First-principles data

With rVV10, we obtain for a sheet of AcFBrI [R3m] (1 layer) an energy of cleavage of 0.25 J/m^2.

With r2SCAN, we obtain for Sc4Rh2CuGa [R-3m] an optical absorption per unit volume of a small spherical particle in water between 400 and 700 nm of 20 μm²/μm³ and an optical absorption per unit volume of a small spherical particle in water between 700 and 1350 nm of 8.7 μm²/μm³.

With r2SCAN, we obtain for a random alloy of Sc0.5Ti0.5Pd2In [Fm-3m] a ΔEf of -0.75 eV per atom.

With PBEsol, we obtain for ZnTaN2 [P4/mmm] a ΔEf of -0.57 eV per atom.

With r2SCAN, we obtain for LaYPd3 [No. 63] a plasma frequency of 3.15 eV, a √⟨v_F²⟩ of 3.86 ×10⁵ m/s, a ρλ of 22.1 ×10⁻¹⁶ Ω m², a smallest intraband plasma frequency of 2.48 eV, a maximum Drude plasma frequency of 3.80 eV and a ρ0λ along the best axis of 15.7 ×10⁻¹⁶ Ω m².

With WC, we obtain for Rb3TcO4 [I-42m] (+1% uniaxial strain along [100]) a computed minimum vertical band gap of 1.044 eV.

Calculations on an erbium dopant on a hafnium site (ErHf) in monoclinic HfO2 with r2SCAN with HSE06 band edges yield a ZPL energy for electron capture by the 0 charge state of 4.92 eV, a lattice reorganization energy λ (e⁻ capture, initial q = 0) of 1.06 eV, an average vibrational quantum for electron capture by a centre of charge 0 of 48 meV, a Huang–Rhys factor S (lower bound, electron capture, q = 0) of 22.0, a classical barrier height Eb for radiationless electron capture at defect charge 0 of 3.49 eV and a PL band maximum ħω_max for radiative capture of a CBM electron in charge state 0 of 3.85 eV.

With HSE06, we obtain for Sb substituting for Ge in Cs2GeP2 [Ibam] (1 in 6) a computed largest energy gap near the Fermi level of 0.939 eV, a computed E_gap (HOMO-LUMO) of 0.575 eV, a total spin moment per cell of 1 μB and a largest single-site spin moment (m_max) of 0.112 μB.

Calculations on In7P2As5 [No. 160] with PBEsol yield an incompressibility of 58 GPa.

With r2SCAN+rVV10, we obtain for MgBe2N2 [No. 164] a mass density of 3.09 g cm⁻³, an E_hull (compound itself excluded from the hull) of -100 meV atom⁻¹ and a cohesive energy of 5.09 eV per atom.

With PET-OMat-S (machine-learned potential), we obtain for Pb2Cd2Sn4Te3S5 [No. 8] an incompressibility of 31 GPa.

With r2SCAN+rVV10, we obtain for V2PTe2 [No. 166] a plasma frequency of 1.65 eV, a √⟨v_F²⟩ of 2.38 ×10⁵ m/s, a ρλ of 46.0 ×10⁻¹⁶ Ω m², a smallest intraband plasma frequency of 0.68 eV, a maximum Drude plasma frequency of 1.96 eV and a ρ0λ along the best axis of 33.1 ×10⁻¹⁶ Ω m².

With r2SCAN+rVV10, we obtain for Sc6BiSb5 [No. 12] an ε″ (interband, 3 eV) of 15 and an ε″ (interband, 5 eV) of 7.2.

Calculations on Li6CrBr8 [No. 139] with r2SCAN+U yield a conduction-band density-of-states effective mass of 2.4 m₀, a conduction band effective density of states Nc at 300 K of 9.2e+19 per cm³, a separation between the lowest conduction band and the next one of the same spin of 3.78 eV, a separation between the spin-up and spin-down conduction band minima of 2.23 eV, a mh* of 2.7 m₀ and a valence-band density-of-states effective mass of 1.6 m₀.

Calculations on a film of Cr (110) on ZnO (10−10) with r2SCAN+rVV10 yield an interfacial distance of 1.20 Å.

Calculations on TlCuZrTe2Se [Cmcm] with r2SCAN+rVV10 yield an EFG Vzz (Zr) of -3.13 ×10²¹ V/m², an electric field gradient asymmetry η at the zirconium nucleus of 0.06, an absolute value of the nuclear quadrupole coupling constant of zirconium of 13.3 MHz, a highest ν_NQR(Zr) of 4.00 MHz, an EFG Vzz (Te) of 8.23 ×10²¹ V/m² and an electric field gradient asymmetry η at the tellurium nucleus of 0.06.